DFT results

| formula | symmetry | theory | volume of the conventional unit cell (Z = 1) [Å³] |
|---|---|---|---|
| RuCo6Ni | P4/mmm, no. 123 | SOGGA | 84.33 |